Task: estimate the HSE06+D3 result for Mg2ZnI6 (C2/m).
Answer: density 4.662 g/cm³, mean distance to the nearest neighbour 2.880 Å, lattice constant a 18.48 Å, lattice constant b 4.117 Å, lattice constant c 8.523 Å and β of the conventional cell 106.0 °